DFT results

## YMnFeO4 (P21/c)
r2SCAN results
volume of the unit cell: 352.8 Å³
number of formula units Z: 4

## Pb₂SnSe₃ (Pmmm)
PBE results
volume of the conventional unit cell (12 atoms): 320.6 Å³

## ZnInAsTe (R3m)
r2SCAN results
volume of the unit cell (hexagonal axes): 343.2 Å³
number of formula units Z: 3

## Pd₆AuIn₅ (Immm)
r2SCAN results
cell volume (24 atoms): 414.5 Å³

## Au₂InSnSb₂ (R3m)
HISS results
remark: doubtful: it relaxed to a cell whose proportions differ from the given one's by over 8%
volume of the unit cell (hexagonal axes, Z = 3): 460.4 Å³

## MgHfAs2 (C2/m)
r2SCAN results
volume of the unit cell: 164.2 Å³
number of atoms in the cell: 8

## Hf₂InB₂ (P-6m2)
r2SCAN results
unit cell volume: 73.70 Å³
number of atoms in the cell: 5

## CaYPt₄Ga₂ (P-6m2)
PBEsol results
cell volume V (8 atoms): 147.3 Å³

## AgAl₇ (R-3m)
r2SCAN results
unit-cell volume (hexagonal axes): 386.1 Å³
number of atoms in the cell: 24

## ordered Sn₀.₂₅Si₀.₂₅Ge₀.₅ (P3m1)
PET-OMat-S (machine-learned potential) results
unit cell volume (12 atoms): 309.8 Å³
volume per atom: 25.82 Å³

## Ti₂NbGe₂ (P4/mbm)
PBEsol results
unit-cell volume: 157.8 Å³
number of atoms in the cell: 10

## Ba3WO6 (C2/m)
vdW-DF results
unit cell volume (20 atoms): 355.6 Å³

## RhPbS (P2₁/c)
LDA results
volume of the unit cell: 227.7 Å³
number of atoms in the cell: 12

## LiNiO₂ (P2₁/c)
r²SCAN+U results
volume of the unit cell: 132.2 Å³
number of formula units Z: 4

## Mg6SnSe8 (Fm-3m)
r²SCAN+rVV10 results
unit-cell volume: 1303 Å³
number of atoms in the cell: 60

## La₂Cu₉In₃ (Pnnm)
r2SCAN results
unit cell volume: 947.5 Å³
number of formula units Z: 4

## Ba₄Au₂CuAgAs₄ (Imm2)
HSE06 results
unit cell volume: 650.9 Å³
number of formula units Z: 2
volume per atom: 27.12 Å³

## ZrWMo2Se2Te6 (Pm)
rev-vdW-DF2 results
unit cell volume: 302.5 Å³
number of formula units Z: 1

## ScZrPo2Te2 (P2/m)
r²SCAN+rVV10 results
conventional cell volume: 381.1 Å³
number of formula units Z: 2

## InNa₃Se₂ (Pmmm)
MACE-MPA-0 (machine-learned potential) results
unit cell volume (Z = 1): 200.1 Å³

## K₂B₄O₇ (P-1)
r²SCAN+rVV10 results
cell volume V: 655.2 Å³
number of atoms in the cell: 52

## marcasite-type OsP₂
PBEsol results
conventional cell volume: 87.31 Å³
number of atoms in the cell: 6

## IrPt₄Al₇ (P2/m)
r2SCAN results
unit cell volume: 205.2 Å³
number of atoms in the cell: 12

## Ba₆GaBiSb (P-6)
PBEsol results
unit-cell volume: 363.7 Å³
number of formula units Z: 1

## Mg₃ZnSc₈Se₁₆ (P2/m)
r²SCAN+rVV10 results
unit-cell volume: 635.3 Å³
number of formula units Z: 1

## ordered Hf₀.₂₅Zr₀.₂₅Ti₀.₅O₂ (P2)
PBEsol results
conventional cell volume (12 atoms): 134.3 Å³

## Au₆In₃Sb₂ (P2₁/c)
r2SCAN results
volume of the conventional unit cell (Z = 2): 491.4 Å³

## N₂H₈AtCl (F-43m)
r²SCAN+D4 results
unit cell volume (48 atoms): 575.8 Å³

## ZrVSiGe (Pmm2)
PBE results
unit cell volume: 66.62 Å³
number of formula units Z: 1
volume per atom: 16.66 Å³

## inverse spinel NiCo₂O₄ (Imma)
r²SCAN+U results
unit cell volume: 262.1 Å³
number of atoms in the cell: 28
volume per atom: 9.360 Å³

## Mn₃Cr₂S₆ (P-3m1)
r2SCAN results
cell volume: 196.8 Å³
number of atoms in the cell: 11

## KTh2(PO4)3 (R-3c)
r2SCAN results
volume of the unit cell (hexagonal axes): 1903 Å³
number of formula units Z: 6